First-principles data

- Li2NdAgBi (space group P4/nmm): DFT-r2SCAN bulk resistivity at room temperature 40.8 μΩ-cm
- CaSc₃Rh₄ (space group R3̄m): DFT-r2SCAN elastic tensor component C11 197 GPa, elastic tensor component C12 91.3 GPa, elastic tensor component C13 93.8 GPa, elastic tensor component C33 178 GPa, elastic tensor component C44 58.7 GPa, elastic tensor component C14 7.0 GPa
- YPtAg (space group Cmcm), (010) surface, 19.0 Å film: r2SCAN+SOC density of states within about 0.2 eV of the Fermi energy 0.441 states/eV per atom
- monoclinic HfO2 (space group P21/c), N on O's site next to interstitial H: DFT-r2SCAN (remark: the host may rearrange around N_O–H_i(+5); N_O–H_i(+5) may not be converged) (2+/5+) transition level above the valence band 0.21 eV
- CaF2 (space group Fm-3m), vacancy of Ca next to interstitial H: DFT-HSE06 metastable (2−/−) double acceptor level above the valence band 8.30 eV, metastable (2−/−) double acceptor level below the conduction band 1.15 eV
- RbLuO₂ (space group R3̄m): an estimate of Ce³⁺'s light (r2SCAN+U ΔSCF and a learned potential's force constants, scaled to measurement) predicted energy of the 5d–4f luminescence of Ce³⁺ 1.74 eV
- Pt7Cu on Ga2AsP(110): r2SCAN with HSE06 band edges (remark: this method failed its lab check) Schottky barrier to the conduction band 0.95 eV, Schottky barrier to the valence band 0.86 eV
- CdInF₅ (space group C2/c): DFT-r2SCAN m_h* normal to the bc plane 0.82 m0, m_h* (∥ b) 5.6 m0, c-axis hole effective mass 14 m0
- PtO₂ (platinum dioxide) (space group Cmce): r2SCAN+rVV10 electron band mass 1.00 m0
- BaLaIr (space group P3m1): DFT-PBEsol lowest q = 0 optical phonon frequency ν_opt (minus sign if imaginary) 70.47 cm-1, phonon-limited basal-plane resistivity at 300 K 26.96 μΩ-cm, c-axis ρ_e-ph at 300 K 47.42 μΩ-cm, electron-phonon coupling constant λ 0.175, electron mean free path at 300 K 12.16 nm
- NiWO(PO₄)₂ (space group Pnma): r2SCAN+U magnetisation μ_0M 0.14 T
- CuCo₄FeSe₈ (space group F4̄3m): DFT-r2SCAN atomic volume 17.9 Å^3/atom
- Mg₂GaO₂(BO₃) (space group Pbam): DFT-r2SCAN calculated direct band gap deformation potential ∂E_g,dir/∂ln V -8.52 eV, bulk modulus B 173 GPa
- melt-quenched amorphous Y₄₀O₆₀, Oᵢ: DFT-HSE06 (remark: this method missed its lab check; a learned potential made the glass; only 2 of 6 sites gave a value) standard deviation of the vertical -2 → -1 trap level above the valence band edge, taken over sites 0.04 eV
- Ba₂SrWO₆ (space group I4/m), (100) face, outermost layer O, subsurface O and Ba₂SrWO₂, from the bulk band edges: DFT-HSE06 surface EA 2.18 eV
- RaPbSi2O6 (space group Cmcm): DFT-r2SCAN isochoric specific heat capacity (298 K) 0.303 kJ/(kg K)